LDA run on La3AsPSe (C2/c) (remark: doubtful: it includes the strain energy of another functional's geometry) finished: formation energy = -1.8 eV/atom
r2SCAN run on hexagonal Zr₃Ir₂AuAl₃ intermetallic (P6̄2m, no. 189) finished: plasma frequency = 3.44 eV, rms Fermi velocity = 4.77 ×10⁵ m/s, resistivity times mean free path = 25.0 ×10⁻¹⁶ Ω m², lowest plasma frequency = 0.95 eV, highest plasma frequency = 5.81 eV, resistivity times mean free path along best axis = 9.16 ×10⁻¹⁶ Ω m²
r2SCAN run on Sr2LaPtO6 (P21/c), at 600 K finished: frequency below which heat is carried (50%) = 48 cm-1, frequency below which heat is carried (90%) = 140 cm-1
r2SCAN run on trigonal LiMgSc₅V₂N₈ (P3m1, no. 156) finished: bulk modulus = 202 GPa